| formula | symmetry | theory | result |
|---|---|---|---|
| TiAl3-type Pd<sub>3</sub>In | I4/mmm, tetragonal | r²SCAN+SOC | cell volume V (8 atoms) 127.9 Å³ |
| Zr<sub>5</sub>Ir<sub>3</sub>N | P6<sub>3</sub>/mcm, hexagonal | r2SCAN | cell volume V (Z = 2) 308.3 Å³; volume per atom 17.13 Å³ |
| CaY<sub>4</sub>Pd<sub>15</sub> | P4/mmm, tetragonal | r2SCAN | cell volume V 343.2 Å³; number of atoms in the cell 20 |
| sphalerite (zinc sulphide) | - | revPBE+D3(BJ) | cell volume V (8 atoms) 152.9 Å³ |